## intermetallic Sr2NiCuAl4 [Amm2, orthorhombic]
r²SCAN results
ΔE_hull: 10 meV atom⁻¹
atomisation energy per atom: 3.70 eV atom⁻¹
N(EF): 0.46 per eV per atom
band value of the electronic specific heat coefficient: 8.64 mJ/(mol K²)
D_calc: 3.96 g/cm^3